Calculated properties

HSE predicts that the O_{i}-W_{Hf} associate in monoclinic HfO2 (P21/c) has a binding energy (positive if they attract) (W_Hf(+2) + O_i(-2) → W_Hf–O_i(0)) of 1.25 eV and a binding energy (positive if they attract) (W_Hf(+1) + O_i(-2) → W_Hf–O_i(-1)) of 0.73 eV.
r²SCAN gives the Ta_{Zr}-Cl_{O} associate in monoclinic O2Zr (P21/c) (remark: the host may rearrange around Cl_O(+3)) a binding energy (positive if they attract) (Cl_O(+3) + Ta_Zr(+1) → Cl_O–Ta_Zr(+4)) of -0.54 eV.
PBE0 gives the Ti_{Si}-C_{Si} associate in beta-N4Si3 (P63/m) a binding energy (positive if they attract) (C_Si(+1) + Ti_Si(0) → C_Si–Ti_Si(+1)) of 0.64 eV, a binding energy (positive if they attract) (C_Si(0) + Ti_Si(0) → C_Si–Ti_Si(0)) of 0.31 eV, a binding energy (positive if they attract) (C_Si(0) + Ti_Si(-1) → C_Si–Ti_Si(-1)) of 0.56 eV, a binding energy (positive if they attract) (C_Si(-1) + Ti_Si(-1) → C_Si–Ti_Si(-2)) of 0.69 eV and a binding energy (positive if they attract) (C_Si(-2) + Ti_Si(-1) → C_Si–Ti_Si(-3)) of -0.01 eV.
PBE0 predicts that the V_{Ga}-Be_{Ga} associate in monoclinic Ga2O3 (remark: Be_Ga–v_Ga(0) can rearrange into a lower defect; Be_Ga–v_Ga can rearrange into a lower defect; v_Ga(+1) can rearrange into a lower defect; the host may rearrange around v_Ga(+1); v_Ga can rearrange into a lower defect) has a binding energy (positive if they attract) (Be_Ga(-1) + v_Ga(+1) → Be_Ga–v_Ga(0)) of 0.23 eV.